First-principles data

We ran r2SCAN+rVV10 on RbCeAuSe$_3$ [Cmcm] and found that its valence-band separation E$_{v1}$ − E$_{v2}$ is 0.10 eV.